First-principles data

We ran r2SCAN meta-GGA on Co2NiPtAl4 (space group R-3m) and found that its shear modulus is 102 GPa, its Young's modulus is 256 GPa, its Poisson ratio is 0.26, its density is 8.01 g/cm³, its hydrostatic bulk modulus is 177 GPa and its universal anisotropy index is 0.56.

When Ba2TaO3N (space group No. 71) is calculated with r2SCAN meta-GGA, the shear modulus is 64.0 GPa, the Young's modulus is 164 GPa, the Poisson ratio is 0.28, the density is 7.57 g/cm³, the hydrostatic bulk modulus is 121 GPa and the universal anisotropy index is 0.89.